Computed values

Cu2F5 (P-1) | r2SCAN meta-GGA | ΔE to next VB (same spin): 0.11 eV
Ba8Ag (I4/mmm) | r2SCAN meta-GGA | volume scaling exponent of the magnetic moment: 0.49 | B: 8.8 GPa
Al2CuIr (Fm-3m) | r2SCAN meta-GGA | electronic density of states near the Fermi level (within about 0.2 eV): 0.345 states/eV per atom | average Fermi velocity: 8.534 10⁵ m/s | direction-averaged Drude plasma frequency: 7.375 eV | ⟨ρλ⟩ (orientational average): 8.447 10⁻¹⁶ Ω m²
cubic BaZrO3 (Pm-3m), K on Ba's site, in the growth that favours it most | r²SCAN with HSE06 band edges (remark: further charges may be stable) | formation energy in the -1 charge state with the Fermi level at the valence band maximum: 1.64 eV